With HSE06 hybrid DFT, we obtain for the Ag_Cu defect in CoCuF6 [C2/m] (substituted fraction x = 1/4) a maximum site-projected spin moment of 3.274 μ_B.
Calculations on Sc2TiInO6 [R3] (at 6 GPa) with HSE06 hybrid DFT yield a maximum site-projected spin moment of 0.807 μ_B.